DFT (r2SCAN) gives CuBaF4 (I4/mcm) a mean surface energy of the equilibrium shape of 0.54 J/m², a flatness of the equilibrium shape of 1, an elongation of the equilibrium shape of 1.22, a sphericity of the equilibrium shape of 0.96 and a formation energy of a 5 nm particle of -2.949 eV per atom.